crystal & space group & method & electronic density of states at the Fermi level N(E_F) [per eV per atom] \\
\hline
Ba2Ag4Ga3Ge & P-4m2 & DFT-r2SCAN & 0.59 \\